Calculated properties

Crystal, Symmetry, Functional, Result
CeThSi4, I-4m2, r2SCAN, unit cell volume (12 atoms) 245.3 Å³
PdPtIn2, Fm-3m, LDA, unit cell volume 270.1 Å³; number of atoms in the cell 16; volume per atom 16.88 Å³
Al2InAs2Sb, I-4m2, RPBE, unit cell volume (12 atoms) 339.2 Å³
Ni4CoSi10, R-3m, PBE, unit cell volume (hexagonal axes) 596.3 Å³; number of formula units Z 3